Computed values

Task: estimate the r2SCAN with the gap of HSE06, with independent particles result for LiB6C in Amm2, no. 38.
Answer: highest principal long-wave refractive index 2.82 and energy of the single oscillator that stands for its dispersion 5.7 eV